Q: What does CHGNet 0.3.0 (machine-learned potential) give for CoO2Pt delafossite?
A: The lowest zone-center optical phonon frequency (negative if imaginary) is 80.76 cm-1.

Task: estimate the SevenNet-0 (machine-learned potential) result for Sc5InN6 in Pmmm.
Answer: lowest zone-center optical phonon frequency (negative if imaginary) 108.1 cm-1

Q: What does PET-OMat-S (machine-learned potential) give for tetragonal AsZr2 in #139 (with the lattice vectors of Ti2As)?
A: The lowest zone-center optical phonon frequency (negative if imaginary) is 120.5 cm-1.

Task: estimate the PET-MAD-S 1.6 (machine-learned potential) result for trigonal GaIn2La3 in #164.
Answer: lowest zone-center optical phonon frequency (negative if imaginary) 18.52 cm-1

Q: What does r2SCAN give for cubic O3W in #204?
A: The lowest zone-center optical phonon frequency (negative if imaginary) is -283.1 cm-1.

Task: estimate the PET-OMat-S (machine-learned potential) result for trigonal CaGa2Li2Sc in #164 (biaxially strained by +4.5% in the (0001) plane).
Answer: lowest zone-center optical phonon frequency (negative if imaginary) 66.47 cm-1

Q: What does r2SCAN give for rhombohedral AlGeTe2 in #166 (with the lattice vectors of InGeTe2)?
A: The lowest zone-center optical phonon frequency (negative if imaginary) is -74.48 cm-1.

Q: What does r2SCAN give for Ti4HfC4 in I4/m?
A: The lowest zone-center optical phonon frequency (negative if imaginary) is 148.3 cm-1.

Task: estimate the PBEsol result for InGaAlN3 in P63mc.
Answer: lowest zone-center optical phonon frequency (negative if imaginary) 54.65 cm-1

Task: estimate the PBEsol result for orthorhombic Al2GaP3 in #21.
Answer: lowest zone-center optical phonon frequency (negative if imaginary) 101.8 cm-1, isotropic average of the lattice thermal conductivity tensor at 300 K 33.42 W/(m K) and lattice thermal conductivity (κxx + κyy + κzz)/3 at 300 K with one isotope per element 34.00 W/(m K)

Task: estimate the HSE06 result for trigonal Br2ClRb3 in #164 (with the lattice vectors of Cs3ClBr2).
Answer: lowest zone-center optical phonon frequency (negative if imaginary) 28.29 cm-1

Q: What does PET-OMat-S (machine-learned potential) give for orthorhombic AlGa5Sb6 in #21?
A: The lowest zone-center optical phonon frequency (negative if imaginary) is 56.95 cm-1, the isotropic average of the lattice thermal conductivity tensor at 300 K is 22.52 W/(m K) and the lattice thermal conductivity (κxx + κyy + κzz)/3 at 300 K with one isotope per element is 22.88 W/(m K).

Q: What does PBEsol give for trigonal Be2F6Mg in #162?
A: The lowest zone-center optical phonon frequency (negative if imaginary) is 184.4 cm-1, the average high-frequency dielectric constant is 2.216, the static refractive index n(0) averaged over directions is 1.489 and the birefringence (ne − no) is -0.018.

Q: What does r2SCAN give for tetragonal Al2InN4Y in #82 (biaxially strained by +4.5% in the (001) plane)?
A: The lowest zone-center optical phonon frequency (negative if imaginary) is 170.5 cm-1.

Task: estimate the MACE-MPA-0 (machine-learned potential) result for rhombohedral GaS6ScZn3 in #160.
Answer: lowest zone-center optical phonon frequency (negative if imaginary) 37.41 cm-1

Task: estimate the PBEsol result for HfZr2N in C2 (+1% uniaxial strain along [100], other dimensions held).
Answer: lowest zone-center optical phonon frequency (negative if imaginary) 86.54 cm-1

Q: What does r2SCAN give for orthorhombic In2MoO8Sb in #65 (remark: not the ground state)?
A: The lowest zone-center optical phonon frequency (negative if imaginary) is 112.5 cm-1.

Task: estimate the PET-OMat-S (machine-learned potential) result for HfAu4 in I4/m (+0.5% uniaxial strain along [001]).
Answer: lowest zone-center optical phonon frequency (negative if imaginary) 68.55 cm-1

Task: estimate the rVV10 result for monoclinic F8MgNbO2V in #8 (uniaxially strained by +2.4% along [100]).
Answer: lowest zone-center optical phonon frequency (negative if imaginary) 43.55 cm-1

Task: estimate the PBEsol+D3 result for orthorhombic F3PS in #31 (at p = 1.5 GPa).
Answer: lowest zone-center optical phonon frequency (negative if imaginary) 61.60 cm-1

Q: What does PET-OMat-S (machine-learned potential) give for tetragonal AlHf4N4 in #87 (with the lattice vectors of ScHf4N4)?
A: The lowest zone-center optical phonon frequency (negative if imaginary) is 77.56 cm-1.

Task: estimate the PBEsol result for orthorhombic Ag2CdPbS2Se2 in #42.
Answer: lowest zone-center optical phonon frequency (negative if imaginary) 30.86 cm-1

Q: What does rVV10 give for Ge2BiSbTe5 in R3m?
A: The lowest zone-center optical phonon frequency (negative if imaginary) is 23.11 cm-1.

Task: estimate the HSE12 result for tetragonal SnTi2Zn in #139.
Answer: lowest zone-center optical phonon frequency (negative if imaginary) 158.2 cm-1

Q: What does PBEsol give for Sc2SbTe in R-3m?
A: The lowest zone-center optical phonon frequency (negative if imaginary) is 119.9 cm-1.

Task: estimate the HSE06 result for tetragonal CuHfMo in #129.
Answer: lowest zone-center optical phonon frequency (negative if imaginary) 73.38 cm-1

Task: estimate the CHGNet 0.3.0 (machine-learned potential) result for trigonal CdIr2Sn2 in #164 (biaxially strained by +1% in the (0001) plane).
Answer: lowest zone-center optical phonon frequency (negative if imaginary) -39.15 cm-1

Task: estimate the PBEsol result for orthorhombic Cu2GePd3 in #65.
Answer: lowest zone-center optical phonon frequency (negative if imaginary) 93.14 cm-1

Task: estimate the PBEsol result for tetragonal Cu2GaS4Sc in #82.
Answer: lowest zone-center optical phonon frequency (negative if imaginary) 71.77 cm-1, average high-frequency dielectric constant 8.766 and static refractive index n(0) averaged over directions 2.961

Q: What does LDA give for Ti2Ag in I4/mmm?
A: The lowest zone-center optical phonon frequency (negative if imaginary) is 132.0 cm-1.

Task: estimate the PBEsol result for hexagonal BBaFO3Zn in #174.
Answer: lowest zone-center optical phonon frequency (negative if imaginary) 113.4 cm-1, average high-frequency dielectric constant 3.125, static refractive index n(0) averaged over directions 1.768 and birefringence (ne − no) -0.050

Q: What does PBEsol give for Ru2Ni3Ag in P4/mmm?
A: The lowest zone-center optical phonon frequency (negative if imaginary) is 90.29 cm-1.